{"formula": "monoclinic BaGeSiS4", "sg": "P21/m, monoclinic", "xc": "HSE06", "high-frequency dielectric constant ε_∞": 4.89, "index of refraction": 2.21, "birefringence magnitude": 0.196, "below-gap reflectance": 0.142, "electronic polarizability α_e [Å³ per formula unit]": 24.0}
{"formula": "monoclinic ordered AgIn0.5Ga0.5SeTe", "sg": "C2, monoclinic", "case": "+1% isotropic strain within the (001) plane", "xc": "r²SCAN", "lowest zone-center optical phonon frequency (negative if imaginary) [cm^-1]": 23.96}
{"formula": "trigonal ordered LiBa0.5Sr0.5As0.5P0.5", "sg": "P3m1, trigonal", "xc": "r²SCAN", "atomic volume [Å^3/atom]": 24.7}
{"formula": "LiYSe2", "sg": "P4/mmm", "xc": "vdW-DF-cx", "atomic volume [Å^3/atom]": 22.5}
{"formula": "trigonal germanium dibromide (GeBr2)", "sg": "P-3m1, trigonal", "xc": "r²SCAN+rVV10", "modulus of rigidity (Hill average) [GPa]": 10.48, "Hill-averaged Young's modulus [GPa]": 26.66, "elastic modulus C11 [GPa]": 47.85, "elastic modulus C12 [GPa]": 13.98, "elastic modulus C13 [GPa]": 10.03}
{"formula": "monoclinic K3U2VTe6", "sg": "C2/m, monoclinic", "xc": "r²SCAN+rVV10", "energy above the convex hull [meV atom⁻¹]": 11, "E_coh per atom [eV/atom]": 4.02, "ρ [g cm⁻³]": 5.69, "SOC-corrected formation energy [eV/atom]": -1.109}
{"formula": "rhombohedral CaIn4SnS8", "sg": "R3m, rhombohedral", "xc": "HSE06", "theoretical bandgap energy [eV]": 0.00}
{"formula": "orthorhombic RbGd2CuSe4", "sg": "Cmcm, orthorhombic", "xc": "r²SCAN+rVV10", "Gd quadrupolar coupling constant C_Q (absolute value) [MHz]": 53.3, "Gd NQR frequency ν_NQR (highest line) [MHz]": 26.7, "principal component of the electric field gradient at the copper site [×10²¹ V/m²]": -2.44, "asymmetry parameter η of the Cu EFG tensor": 0.90, "Cu quadrupolar coupling constant C_Q (absolute value) [MHz]": 13.0, "Cu NQR frequency ν_NQR (highest line) [MHz]": 7.32}
{"formula": "tetragonal ordered Rb0.5Li0.5GaS2", "sg": "I-4, tetragonal", "case": "biaxially strained by +3% in the (100) plane, cell otherwise fixed", "xc": "HSE06", "lowest zone-center optical phonon frequency (negative if imaginary) [cm^-1]": -86.49}
{"formula": "SrSnS2", "sg": "R-3m", "xc": "PBEsol", "lowest zone-center optical phonon frequency (negative if imaginary) [cm^-1]": 55.07}
{"formula": "orthorhombic C6H8MnO4S2", "sg": "P21212, orthorhombic", "xc": "r²SCAN+rVV10", "S quadrupolar coupling constant C_Q (absolute value) [MHz]": 38.4, "S NQR frequency ν_NQR (highest line) [MHz]": 20.8}
{"formula": "rhombohedral Li4TbY3S8", "sg": "R-3m, rhombohedral", "xc": "r²SCAN shifted to the HSE06 gap", "ordinary refractive index at 589 nm": 2.47, "refractive index for 589 nm light polarised parallel to the c-axis": 2.36}
{"formula": "monoclinic PbSi4O9", "sg": "C2, monoclinic", "xc": "r²SCAN+rVV10", "remark": "doubtful", "effective mass of electrons [mₑ]": 1.32}
{"formula": "monoclinic Gd2ZnO4", "sg": "C2/m, monoclinic", "xc": "r²SCAN", "energy offset ΔE to the next same-spin valence band [eV]": 0.02}
{"formula": "tetragonal ordered MgTe0.5Se0.5", "sg": "P4/mmm, tetragonal", "xc": "r²SCAN", "energy above the convex hull [meV atom⁻¹]": 99, "E_coh per atom [eV/atom]": 3.22, "ρ [g cm⁻³]": 4.50, "SOC-corrected formation energy [eV/atom]": -1.163}
{"formula": "monoclinic ordered ScTa0.5Nb0.5O4", "sg": "P2, monoclinic", "xc": "MACE-MPA-0+D3(BJ) (machine-learned potential)", "enthalpy of formation [eV/atom]": -3.32}
{"formula": "monoclinic Ag2Au3", "sg": "C2/m, monoclinic", "xc": "r²SCAN", "number of electrons in occupied 4d states per Ag atom": 9.9, "centre of gravity of the occupied Ag 4d states with respect to the Fermi energy [eV]": -4.64, "number of electrons in occupied 5d states per Au atom": 9.8, "centre of gravity of the occupied Au 5d states with respect to the Fermi energy [eV]": -4.30}
{"formula": "tetragonal Sc2Cu2In", "sg": "P4/mbm, tetragonal", "xc": "r²SCAN", "C_abs/V of a small sphere in water (400–700 nm) [μm²/μm³]": 20, "C_abs/V of a small sphere in water (700–1350 nm) [μm²/μm³]": 5.3}
{"formula": "monoclinic C4H10N2O", "sg": "P21/c, monoclinic", "xc": "r²SCAN+rVV10 shifted to the HSE06 gap", "real part of the refractive index for E ∥ a at 589 nm": 1.55, "index of refraction for b-polarized light (589 nm)": 1.63, "refractive index at 589 nm normal to the ab plane": 1.65}
{"formula": "Ag4Se", "sg": "I4/m", "xc": "r²SCAN", "principal component of the electric field gradient at the silver site [×10²¹ V/m²]": 2.54, "asymmetry parameter η of the Ag EFG tensor": 0.45, "principal component of the electric field gradient at the selenium site [×10²¹ V/m²]": -11.1, "asymmetry parameter η of the Se EFG tensor": 0.00}
{"formula": "orthorhombic SrNb8O14", "sg": "Pbam, orthorhombic", "xc": "r²SCAN with spin–orbit coupling", "remark": "The undoped crystal's own electrons and holes change the coefficient by 10 μV/K or more up to 10¹⁸ per cm³ at 300 K, up to 10²⁰ at 600 K and up to 10²¹ at 900 K, and the second set's often at heavier doping and lower temperature too. Those values, of which some even have their sign reversed, hang on the gap, and on giving electrons and holes the same relaxation time. r2SCAN usually makes a gap too narrow. HSE06 gives these bands a gap of 0.92 eV", "intrinsic electrical conductivity in the a direction divided by the relaxation time at 300 K [×10¹⁸ per Ω m s]": 0.0016, "intrinsic electrical conductivity in the a direction divided by the relaxation time at 600 K [×10¹⁸ per Ω m s]": 0.17, "intrinsic electrical conductivity in the a direction divided by the relaxation time at 900 K [×10¹⁸ per Ω m s]": 0.87, "b-axis electrical conductivity per relaxation time σ/τ of the undoped material at 300 K [×10¹⁸ per Ω m s]": 0.0018, "b-axis electrical conductivity per relaxation time σ/τ of the undoped material at 600 K [×10¹⁸ per Ω m s]": 0.19, "b-axis electrical conductivity per relaxation time σ/τ of the undoped material at 900 K [×10¹⁸ per Ω m s]": 0.92}
{"formula": "rhombohedral discandium carbide (Sc2C)", "sg": "R-3m, rhombohedral", "xc": "PBEsol", "enthalpy of formation [eV/atom]": -0.50}
{"formula": "SrCa2Se3", "sg": "P-3m1", "case": "at 600 K", "xc": "r²SCAN+rVV10", "wavenumber below which vibrational modes carry 50% of the heat current [cm^-1]": 76, "wavenumber below which vibrational modes carry 90% of the heat current [cm^-1]": 128}
{"formula": "orthorhombic Y3Ag3Al8", "sg": "Immm, orthorhombic", "xc": "r²SCAN", "elastic shear modulus [GPa]": 54.7, "elastic modulus [GPa]": 136, "Poisson's coefficient ν": 0.24, "ρ [g cm⁻³]": 4.95, "bulk modulus [GPa]": 88.5, "universal elastic anisotropy index": 0.44}